{"compound": "GdTiSbO6", "space_group": "#149", "method": "DFT (r2SCAN)", "conventional cell volume [Å³]": 115.0, "number of formula units Z": 1}